Computed values

Formula, Symmetry, Case, Functional, Result
BaSbO₂Cl, "Cmcm, no. 63", "H interstitial defect, in the growth that favours it most", r2SCAN with HSE06 band edges, ΔHf (EF = E_VBM + Eg/2) 1.67 eV
Pd₃Hg, "I4/mmm, no. 139", on the lattice of Pd3In, HSE12s, calculated energy band gap 0.00 eV